DFT results

We ran GW (G0W0@r2SCAN) on 3R-MoS2 [R3m] and found that its theoretical least direct gap is 2.10 eV, its quasiparticle weight at valence top is 0.75, its quasiparticle weight at conduction bottom is 0.74, its theoretical band gap with spin-orbit coupling is 1.37 eV and its theoretical least direct gap with spin-orbit coupling is 2.02 eV.

We ran r2SCAN on TiRhMnSe₄ [#8] (at 600 K) and found that its frequency below which heat is carried in 100 nm grains (50%) is 53 cm-1 and its frequency below which heat is carried in 100 nm grains (90%) is 118 cm-1.